Calculations on CsFeTe2O6 in P63mc with DFT (r2SCAN) (remark: another spin order may be lower) yield a magnetic moment per formula unit of 5.0 μB.
With DFT (r2SCAN), we obtain for Pd6Cu3Sn in P21/m a net magnetic moment of 0.00 μB/formula unit.